crystal	space group	method	result	expt.
Sr2Pt7In12	P-6, No. 174	r2SCAN	convex hull distance ΔE_hull 31 meV/atom; crystal binding energy relative to isolated atoms 4.11 eV per atom; total density of states (TDOS) at E_F 0.32 per eV per atom; bare linear specific-heat coefficient γ_b 15.5 mJ/(mol K²); ρ 10.64 g/cc; formation enthalpy with spin-orbit coupling -0.646 eV per atom	-
Li2YTl	Fm-3m, No. 225	r2SCAN	convex hull distance ΔE_hull 0.0 meV/atom; crystal binding energy relative to isolated atoms 2.66 eV per atom; total density of states (TDOS) at E_F 0.20 per eV per atom; bare linear specific-heat coefficient γ_b 1.84 mJ/(mol K²); ρ 6.44 g/cc; formation enthalpy with spin-orbit coupling -0.345 eV per atom	-
WMn2B4	Immm, No. 71	r2SCAN	vibrational entropy S_vib at T = 50 K 2.8 J/(mol K); vibrational entropy S_vib at T = 100 K 18.9 J/(mol K); vibrational entropy S_vib at T = 200 K 61.6 J/(mol K); vibrational entropy S_vib at T = 298 K 102.9 J/(mol K); vibrational entropy S_vib at T = 600 K 200.9 J/(mol K); vibrational entropy S_vib at T = 1000 K 284.2 J/(mol K)	-
Ti2Ni9Ir	C2/m, No. 12	r2SCAN	convex hull distance ΔE_hull 54 meV/atom; crystal binding energy relative to isolated atoms 5.16 eV per atom; total density of states (TDOS) at E_F 0.86 per eV per atom; bare linear specific-heat coefficient γ_b 24.4 mJ/(mol K²); ρ 9.86 g/cc; formation enthalpy with spin-orbit coupling -0.297 eV per atom	-
BiSc(BO3)2	R-3, No. 148	r²SCAN, harmonic	ratio of upper to lower edge energy of the lowest-energy phonon gap with the r2SCAN meta-GGA (taken as 1 if gapless) 1.25; zero-point energy (ZPE) calculated with r2SCAN 92.4 meV/atom; r2SCAN vibrational entropy at 298 K 176 J/(mol K)	-
Fe2SeS3	Pm, No. 6	r2SCAN	vibrational entropy S_vib at T = 50 K 2.4 J/(mol K); vibrational entropy S_vib at T = 100 K 19.2 J/(mol K); vibrational entropy S_vib at T = 200 K 72.0 J/(mol K); vibrational entropy S_vib at T = 298 K 118.2 J/(mol K); vibrational entropy S_vib at T = 600 K 213.6 J/(mol K); vibrational entropy S_vib at T = 1000 K 288.0 J/(mol K)	-
Zr3Ga	Pm-3n, No. 223	r2SCAN	convex hull distance ΔE_hull 73 meV/atom; crystal binding energy relative to isolated atoms 5.30 eV per atom; total density of states (TDOS) at E_F 0.99 per eV per atom; bare linear specific-heat coefficient γ_b 9.28 mJ/(mol K²); ρ 6.85 g/cc	-
Li2MnRh3O8	R-3m	r²SCAN+U	convex hull distance ΔE_hull 5 meV/atom; total density of states (TDOS) at E_F 0.42 per eV per atom; bare linear specific-heat coefficient γ_b 14.0 mJ/(mol K²); ρ 5.66 g/cc	-
Ni5Al3 with Cu substituted for 5 of the 15 Ni atoms	-	r2SCAN	reaction volume change ΔV/V_0 (elements → compound) -8.33 %; formation enthalpy -0.476 eV/atom; energy relative to the lowest-energy decomposition products 0.040 eV/atom	-
MgSnSb	Cm	r²SCAN+rVV10	convex hull distance ΔE_hull 77 meV/atom; crystal binding energy relative to isolated atoms 2.89 eV per atom; total density of states (TDOS) at E_F 0.03 per eV per atom; bare linear specific-heat coefficient γ_b 0.24 mJ/(mol K²); ρ 4.59 g/cc; formation enthalpy with spin-orbit coupling -0.200 eV per atom	-
lithium ethanethiolate (C2H5LiS)	P21/c, No. 14	r²SCAN+rVV10	constant-volume heat capacity (Cv, 50 K) 22.5 J/(mol K); constant-volume heat capacity (Cv, 100 K) 47.7 J/(mol K); constant-volume heat capacity (Cv, 200 K) 79.2 J/(mol K); constant-volume heat capacity (Cv, 298 K) 101.7 J/(mol K); constant-volume heat capacity (Cv, 600 K) 145.8 J/(mol K); constant-volume heat capacity (Cv, 1000 K) 176.4 J/(mol K)	-
Ag2HgSnSe2S2	C2	r²SCAN+rVV10	vibrational entropy S_vib at T = 50 K 89.6 J/(mol K); vibrational entropy S_vib at T = 100 K 169.6 J/(mol K); vibrational entropy S_vib at T = 200 K 281.6 J/(mol K); vibrational entropy S_vib at T = 298 K 355.2 J/(mol K); vibrational entropy S_vib at T = 600 K 490.4 J/(mol K); vibrational entropy S_vib at T = 1000 K 591.2 J/(mol K)	-
calcium fluoride (CaF2)	Fm-3m, No. 225	r2SCAN	constant-volume heat capacity (Cv, 50 K) 6.9 J/(mol K); constant-volume heat capacity (Cv, 100 K) 28.8 J/(mol K); constant-volume heat capacity (Cv, 200 K) 55.8 J/(mol K); constant-volume heat capacity (Cv, 298 K) 65.1 J/(mol K); constant-volume heat capacity (Cv, 600 K) 72.3 J/(mol K); constant-volume heat capacity (Cv, 1000 K) 73.8 J/(mol K)	heat capacity 67.03 J/(mol K)
C14 zirconium dialuminide (ZrAl2)	-	r2SCAN	constant-volume heat capacity (Cv, 50 K) 8.4 J/(mol K); constant-volume heat capacity (Cv, 100 K) 32.7 J/(mol K); constant-volume heat capacity (Cv, 200 K) 57.6 J/(mol K); constant-volume heat capacity (Cv, 298 K) 66.0 J/(mol K); constant-volume heat capacity (Cv, 600 K) 72.6 J/(mol K); constant-volume heat capacity (Cv, 1000 K) 74.1 J/(mol K)	-
NiPtS4	C2/m, No. 12	r²SCAN+rVV10	convex hull distance ΔE_hull 78 meV/atom; crystal binding energy relative to isolated atoms 4.26 eV per atom; total density of states (TDOS) at E_F 0.24 per eV per atom; bare linear specific-heat coefficient γ_b 3.36 mJ/(mol K²); ρ 6.12 g/cc; formation enthalpy with spin-orbit coupling -0.376 eV per atom	-
Co4Ni2Ir3	C2/m, No. 12	r2SCAN	convex hull distance ΔE_hull 59 meV/atom; crystal binding energy relative to isolated atoms 5.47 eV per atom; total density of states (TDOS) at E_F 1.00 per eV per atom; bare linear specific-heat coefficient γ_b 21.24 mJ/(mol K²); ρ 14.19 g/cc; formation enthalpy with spin-orbit coupling 0.037 eV per atom	-